{"formula": "LiCrGeO₄", "sg": "P4₁22, tetragonal", "xc": "r2SCAN+U", "unit cell volume [Å³]": 268.2, "number of formula units Z": 4}